DFT results

[r²SCAN's bands fitted to HSE06's (with spin-orbit coupling)] orthorhombic ScGeSbTe4 (space group Pnma, no. 62), temperature: 900, bands: hse06, carriers: holes, doping: 19: input bandgap (HSE06+SOC) = 0.42 eV
[r²SCAN's bands fitted to HSE06's (with spin-orbit coupling)] half-Heusler LuNiSb: input bandgap (HSE06+SOC) = 0.31 eV
[r²SCAN's bands fitted to HSE06's (with spin-orbit coupling)] tetragonal Li2CdCl4 (space group P4122, no. 91), temperature: 600, bands: hse06, carriers: electrons, doping: 19: input bandgap (HSE06+SOC) = 5.50 eV